Computed values

Task: estimate the r2SCAN and r2SCAN+rVV10 result for monoclinic ordered SnTe0.25S0.75 in Pm, no. 6 (remark: signs depend on the cell's orientation).
Answer: lattice-mediated part of the Pockels coefficient r33 -9.32 pm/V, lattice-mediated part of the Pockels coefficient r11 10.1 pm/V, lattice-mediated part of the Pockels coefficient r21 5.99 pm/V, lattice-mediated part of the Pockels coefficient r13 -3.58 pm/V, lattice-mediated part of the Pockels coefficient r23 -3.36 pm/V and lattice-mediated part of the Pockels coefficient r62 4.63 pm/V